DFT (r2SCAN) gives Ra<sub>5</sub>Nb<sub>10</sub>O<sub>19</sub> (#139) a modulus of rigidity of 88 GPa and a Young's modulus of 223 GPa.

DFT (r2SCAN) predicts that KNa<sub>2</sub>CuO<sub>2</sub> (#107) (remark: signs depend on the cell's orientation) has a nonlinear optical coefficient d<sub>33</sub> of -0.40 pm/V and a nonlinear optical coefficient d<sub>31</sub> of -0.27 pm/V.